Within DFT-r2SCAN, In₃Pd₂Ca₃Ge [#189] is found to have a unit cell volume of 207.9 Å³ and a number of formula units Z of 1. Within DFT-PBEsol, HfCu [#221] is found to have a unit cell volume of 32.64 Å³, a number of formula units Z of 1 and a volume per atom of 16.32 Å³. Cu5NiSn2 [Amm2] was studied in DFT-PBEsol, where its unit cell volume (16 atoms) equals 217.2 Å³. Cd₂MgTe₃ [#9] was studied in DFT-HSE06, where its unit cell volume equals 835.0 Å³ and its number of formula units Z equals 4. Within DFT-PBEsol, Ba2Bi [I4/mmm] is found to have a unit cell volume of 515.3 Å³, a number of formula units Z of 4 and a volume per atom of 42.94 Å³. ZrHf₃C₂N₂ [#139] was studied in SevenNet-0 (machine-learned potential), where its unit cell volume equals 196.2 Å³ and its number of formula units Z equals 2. Within r²SCAN+D3(BJ), Cu₂SeBr₂ [#47] is found to have a unit cell volume of 131.7 Å³ and a number of formula units Z of 1. Zn₆S₃Se₂Te [#156] was studied in HSEsol+SOC, where its unit cell volume (Z = 1) equals 260.1 Å³. TaTi₂Si₆ [#21] was studied in DFT-r2SCAN, where its unit cell volume equals 254.1 Å³ and its number of formula units Z equals 2. PbBa [#2] was studied in DFT-r2SCAN, where its unit cell volume (Z = 4) equals 306.6 Å³. Mg2VO3 [P-3m1] was studied in r²SCAN+U, where its unit cell volume (Z = 1) equals 57.24 Å³ and its volume per atom equals 9.540 Å³. Li₄Rh₂La [#139] was studied in DFT-PBEsol, where its unit cell volume equals 218.1 Å³ and its number of formula units Z equals 2. Within DFT-r2SCAN, Cs3PO4 [Imm2] is found to have a unit cell volume of 358.4 Å³ and a number of atoms in the cell of 16. Within DFT-r2SCAN, perovskite calcium stannate is found to have a unit cell volume (Z = 4) of 247.4 Å³. Al₄Rh₃Ru [#229] was studied in PET-MAD-S 1.6 (machine-learned potential), where its unit cell volume (Z = 2) equals 212.2 Å³. Al₃Pt [#63] was studied in DFT-r2SCAN, where its unit cell volume (16 atoms) equals 268.8 Å³. Within MS-B86bl, Si₂CSn [#10] is found to have a unit cell volume (8 atoms) of 149.8 Å³. Ni2Al3 [I4/mmm] was studied in DFT-HSE06, where its unit cell volume equals 125.1 Å³, its number of atoms in the cell equals 10 and its volume per atom equals 12.51 Å³. Within DFT-r2SCAN, gallium selenide (GaSe) [#225] is found to have a unit cell volume of 164.1 Å³, a number of atoms in the cell of 8 and a volume per atom of 20.51 Å³. In₄S₃Se₃ [#5] was studied in DFT-PBEsol, where its unit cell volume equals 473.9 Å³ and its number of atoms in the cell equals 20. TaMnN₂ [#187] was studied in DFT-PBE (remark: not the ground state), where its unit cell volume (Z = 1) equals 39.97 Å³ and its volume per atom equals 9.992 Å³. Ir₂SbAsTe₂ [#6] was studied in DFT-HSE06, where its unit cell volume (6 atoms) equals 129.6 Å³. Within DFT-PBE, BaPt5 [P6/mmm] is found to have a unit cell volume (6 atoms) of 118.4 Å³. Within optB86b-vdW, NO2Cl [P-421m] is found to have a unit cell volume of 151.6 Å³ and a number of atoms in the cell of 8. Within DFT-PBE, MoRuSi [P-62m] is found to have a unit cell volume (9 atoms) of 127.8 Å³ and a volume per atom of 14.20 Å³. Within DFT (LDA), GaIn [#221] is found to have a unit cell volume (2 atoms) of 43.11 Å³. Within DFT-r2SCAN, ZrCu₂Si [#63] is found to have a unit cell volume (16 atoms) of 232.2 Å³. Within r²SCAN+rVV10, PbLi₄S₄ [#121] is found to have a unit cell volume (18 atoms) of 390.2 Å³. Within DFT-PBE, SnTi₆Sb [#200] is found to have a unit cell volume (8 atoms) of 143.3 Å³ and a volume per atom of 17.91 Å³. Pb₂Hg₂Pd [#128] was studied in DFT-r2SCAN, where its unit cell volume (20 atoms) equals 504.0 Å³. Within DFT-HSE06, Ta₄BaO₆ [#123] is found to have a unit cell volume of 142.4 Å³, a number of formula units Z of 1 and a volume per atom of 12.95 Å³. Within PW91, fcc copper is found to have a unit cell volume (4 atoms) of 48.12 Å³.